| compound | space group | method | unit-cell volume [Å³] | number of formula units Z |
|---|---|---|---|---|
| MgCu2SnSeTe3 | Cm | DFT-PBEsol | 444.7 | 2 |
| tetragonal Mg2AgAu9 | P4/mmm, No. 123 | DFT (r2SCAN) | 208.0 | 1 |